{"compound": "Fr₂Cd₂Te₂S", "space_group": "C2/m, No. 12", "method": "r2SCAN+rVV10", "electron density-of-states effective mass [m_e]": 0.23, "electron effective density of states (Nc) at 300 K [cm^-3]": 2.8e+18, "gap to the next-higher conduction band [eV]": 0.70, "hole effective mass mh* [m_e]": 0.91, "effective hole mass for density of states calculations [m_e]": 1.3, "300 K effective density of valence-band states NV [cm^-3]": 3.7e+19}
{"compound": "FrNb(PO₄)₂", "space_group": "C2/m, No. 12", "method": "r²SCAN", "electron density-of-states effective mass [m_e]": 2.3, "electron effective density of states (Nc) at 300 K [cm^-3]": 8.5e+19, "gap to the next-higher conduction band [eV]": 0.12, "hole effective mass mh* [m_e]": 4.8, "effective hole mass for density of states calculations [m_e]": 5.5, "300 K effective density of valence-band states NV [cm^-3]": 3.2e+20}
{"compound": "CsRb₃Ag₂As₂", "space_group": "Pm, No. 6", "method": "r2SCAN+rVV10", "electron density-of-states effective mass [m_e]": 0.41, "electron effective density of states (Nc) at 300 K [cm^-3]": 6.6e+18, "gap to the next-higher conduction band [eV]": 0.25, "hole effective mass mh* [m_e]": 3.3, "effective hole mass for density of states calculations [m_e]": 3.4, "300 K effective density of valence-band states NV [cm^-3]": 1.6e+20}
{"compound": "rubidium lithium molybdate", "space_group": "Cc, No. 9", "method": "r²SCAN", "electron density-of-states effective mass [m_e]": 18, "electron effective density of states (Nc) at 300 K [cm^-3]": 2e+21, "gap to the next-higher conduction band [eV]": 0.00, "hole effective mass mh* [m_e]": 9.3, "effective hole mass for density of states calculations [m_e]": 11, "300 K effective density of valence-band states NV [cm^-3]": 9.4e+20}
{"compound": "BaAgRhF₆", "space_group": "P312, No. 149", "method": "r²SCAN", "electron density-of-states effective mass [m_e]": 8.3, "electron effective density of states (Nc) at 300 K [cm^-3]": 6e+20, "gap to the next-higher conduction band [eV]": 0.08, "hole effective mass mh* [m_e]": 37, "effective hole mass for density of states calculations [m_e]": 34, "300 K effective density of valence-band states NV [cm^-3]": 5e+21}
{"compound": "Ga₃AsTe₂Se", "space_group": "Cm, No. 8", "method": "r2SCAN+rVV10", "electron density-of-states effective mass [m_e]": 0.14, "electron effective density of states (Nc) at 300 K [cm^-3]": 1.4e+18, "gap to the next-higher conduction band [eV]": 0.65, "hole effective mass mh* [m_e]": 0.50, "effective hole mass for density of states calculations [m_e]": 1.1, "300 K effective density of valence-band states NV [cm^-3]": 2.8e+19}
{"compound": "K2PbO3", "space_group": "Pnma", "method": "r²SCAN", "electron density-of-states effective mass [m_e]": 0.52, "electron effective density of states (Nc) at 300 K [cm^-3]": 9.5e+18, "gap to the next-higher conduction band [eV]": 0.62, "hole effective mass mh* [m_e]": 12, "effective hole mass for density of states calculations [m_e]": 13, "300 K effective density of valence-band states NV [cm^-3]": 1.1e+21}
{"compound": "TiVSe₂I₂", "space_group": "Imm2, No. 44", "method": "r2SCAN+rVV10", "electron density-of-states effective mass [m_e]": 7.0, "electron effective density of states (Nc) at 300 K [cm^-3]": 4.7e+20, "energy difference from the first conduction band to the next with the same spin [eV]": 0.43, "ΔE from CBM to opposite-spin CBM [eV]": 0.34, "hole effective mass mh* [m_e]": 6.2, "effective hole mass for density of states calculations [m_e]": 4.9}